{"compound": "BaMgP2Sr", "space_group": "Cmc2_1", "system": "holes", "method": "HSE06 + spin-orbit coupling", "(PF/τ)_max (300 K, abs(S) ≥ 100 μV/K) [×10¹⁰ W/(m K² s)]": 5.8}
{"compound": "H2Ni2O3", "space_group": "R-3m", "method": "r2SCAN+U+rVV10", "shear modulus G [GPa]": 59, "Young's modulus [GPa]": 147}
{"compound": "AgPb2IBr4", "space_group": "C2/m", "method": "r2SCAN+rVV10", "cell volume per atom [Å3/atom]": 30.2}
{"compound": "CoSe10Ti5", "space_group": "P-1", "method": "r2SCAN", "cell volume per atom [Å3/atom]": 20.8}
{"compound": "Cr2GaO8Rb", "space_group": "C2/m", "system": "fluorine substitutional on oxygen, site 4i at 0.32 0 0.88, in equilibrium with the phases into which the crystal would decompose", "method": "r2SCAN with HSE06 band edges", "remark": "further charges may be stable", "formation energy at the VBM for charge state +1 [eV]": -1.22, "formation energy at the VBM for charge state 0 [eV]": 1.05}
{"compound": "a-LaAlO3", "system": "antimony substitutional on aluminum", "method": "HSE06", "remark": "this method failed its lab check; a learned potential made the glass", "σ[ε(+2/+1)] over sites, level referenced to the VBM [eV]": 0.48, "σ[ε(+1/0)] over sites, level referenced to the VBM [eV]": 0.29, "σ[ε(0/-1)] over sites, level referenced to the VBM [eV]": 0.27, "σ[ε(+2/0)] over sites, level referenced to the VBM [eV]": 0.38}
{"compound": "CuSc2Se4", "space_group": "Fd-3m", "method": "r2SCAN", "real permittivity ε′ at 633 nm": 5.9, "dielectric loss factor ε″ at 633 nm wavelength": 1.6}
{"compound": "Ti6AlBi", "space_group": "Amm2", "system": "Al 2p core level, reference: aluminium, in space group 225", "method": "r2SCAN", "Fermi-level-referenced binding energy (BE) [eV]": 71.44, "chemical shift of the core level [eV]": -1.26, "initial-state BE shift [eV]": -1.46, "core-hole screening contribution to the binding energy shift [eV]": 0.20}
{"compound": "ZnPd(NH3)4(C2O4)2·4H2O", "space_group": "I222", "method": "r2SCAN+rVV10", "electron effective mass [m0]": 11.00}
{"compound": "InLa3Ni", "space_group": "C2/m", "method": "r2SCAN", "R at λ = 450 nm [%]": 55, "R at λ = 550 nm [%]": 58, "R at λ = 633 nm [%]": 59, "R at λ = 650 nm [%]": 58}
{"compound": "La6MoO12", "space_group": "R-3", "method": "r2SCAN", "incompressibility [GPa]": 130}
{"compound": "La4Rh3/Cd2SeTe(001) Schottky junction", "method": "r2SCAN with HSE06 band edges", "remark": "this method failed its lab check", "Schottky barrier height for electrons [eV]": -0.32, "Schottky barrier height for holes [eV]": 1.42}
{"compound": "AuGeTe", "space_group": "Pmn2_1", "method": "r2SCAN+rVV10", "E_exfol [meV/Å^2]": 23.4, "per-atom exfoliation energy [meV per atom]": 71, "Fermi-level DOS of the isolated layer [per eV per atom]": 0.29, "monolayer WF [eV]": 4.74, "single-layer thickness (outermost atoms, center to center) [Å]": 5.75}
{"compound": "NiV2O6", "space_group": "P-31m", "method": "r2SCAN+U", "E above hull [meV per atom]": 90, "density ρ [g cm⁻³]": 4.83}
{"compound": "Br8CePu3", "space_group": "C2/m", "method": "r2SCAN+rVV10", "5d-projected local density of states at the Fermi level per eV per cerium atom": 0.14, "4f-projected local density of states at the Fermi level per eV per cerium atom": 1.81, "6d-projected local density of states at the Fermi level per eV per plutonium atom": 0.14, "5f-projected local density of states at the Fermi level per eV per plutonium atom": 0.094, "4p-projected local density of states at the Fermi level per eV per bromine atom": 0.010}
{"compound": "CrMgO5P", "space_group": "C2/c", "method": "r2SCAN+U", "remark": "has imaginary modes; without LO-TO splitting", "highest optical phonon frequency at Γ [cm⁻¹]": 1075}
{"compound": "SrMg2As2", "space_group": "P-3m1", "method": "PBEsol", "cell volume per atom [Å3/atom]": 24.6}
{"compound": "Sc4Mo4Sn3Ge", "space_group": "I4mm", "system": "on the lattice of Sc4Nb4Sn3Ge", "method": "r2SCAN", "remark": "without LO-TO splitting", "highest optical phonon frequency at Γ [cm⁻¹]": 234}
{"compound": "Cd2O7Zn5", "space_group": "R3m", "method": "r2SCAN-L", "remark": "doubtful: the gap is so narrow that the bands may be crossed or inverted", "computed energy gap [eV]": 0.08}
{"compound": "Ca3Cu8Ga3", "space_group": "C2/m", "method": "r2SCAN", "average atomic basin volume of calcium from Bader analysis [Å3]": 13.1, "average atomic basin volume of copper from Bader analysis [Å3]": 16.8, "average atomic basin volume of gallium from Bader analysis [Å3]": 18.9}
{"compound": "Ag2BiY5", "space_group": "I4/mcm", "method": "r2SCAN", "density of states at the Fermi energy [per eV per atom]": 0.90}
{"compound": "shandite Rh3S2Sn2", "space_group": "R-3m", "method": "r2SCAN", "shear modulus G [GPa]": 55.1, "Young's modulus [GPa]": 143, "Poisson's ratio σ": 0.30, "density ρ [g cm⁻³]": 8.14, "bulk modulus of elasticity [GPa]": 118, "universal anisotropic index": 0.16, "experiment": "density 8.243 g/cm³ (trigonal, X-ray density)"}
{"compound": "I3NbSe", "space_group": "C2/c", "method": "r2SCAN+rVV10", "shear modulus G [GPa]": 8.3, "Young's modulus [GPa]": 21.5, "Poisson's ratio σ": 0.30, "density ρ [g cm⁻³]": 5.43, "bulk modulus of elasticity [GPa]": 15.8, "universal anisotropic index": 3.7}
{"compound": "beta-N4Si3", "system": "silicon on the nitrogen site neighboring silicon on the nitrogen site", "method": "HSE06", "remark": "Si_N–Si_N(-4) may not be converged; some electrons of Si_N–Si_N(-4) may be the host's own", "E_bind (Fermi level at the conduction band minimum, positive means attraction) [eV]": 0.96}
{"compound": "Rb3KAu4Zn4", "space_group": "P-3m1", "method": "r2SCAN", "density ρ [g cm⁻³]": 5.96, "E_coh per atom [eV atom⁻¹]": 2.12, "DOS at the Fermi level [per eV per atom]": 0.212}
{"compound": "La3FeO6", "space_group": "Cmc21", "method": "r2SCAN+U", "elastic constant C44 [GPa]": 44.3, "elastic constant C55 [GPa]": 39.5, "elastic constant C66 [GPa]": 36.0}
{"compound": "CuF6MgZn", "space_group": "P4_2nm", "method": "r2SCAN and HSE06", "wavenumber ν̃ of the most intense IR line [cm⁻¹]": 426, "IR intensity of the most intense mode [km/mol]": 449, "combined IR intensity of all vibrational modes [km/mol]": 2207, "ω_LO,max [cm⁻¹]": 587}
{"compound": "CmAlH6", "space_group": "R-3m", "method": "r2SCAN", "largest sphere-integrated spin magnetisation [μB]": 6.36}
{"compound": "Ca2SnGeS4", "space_group": "P2/m", "system": "on the lattice of Ca2SnGeSe4", "method": "B3LYP", "minimum optical phonon frequency ω_min at the Γ point (imaginary modes negative) [cm⁻¹]": -124.5}
{"compound": "AlIrMgRh", "space_group": "F-43m", "system": "neutral iridium on the rhodium site, 32-atom cell, from the pure elements", "method": "HSE06", "remark": "doubtful: it includes the strain energy of another functional's geometry", "formation energy [eV]": 0.43}
{"compound": "AlCuTa", "space_group": "Amm2", "method": "r2SCAN", "volume-normalized absorption cross section of a small nanosphere in water (400–700 nm) [μm²/μm³]": 16, "volume-normalized absorption cross section of a small nanosphere in water (700–1350 nm) [μm²/μm³]": 4.1}
{"compound": "CaSe", "space_group": "R3m", "method": "r2SCAN+rVV10", "formation energy from the elements [eV atom⁻¹]": -2.23, "experiment": "CaSe (Fm-3m): formation enthalpy -88 kcal/mol, or -1.91 eV/atom (298 K)"}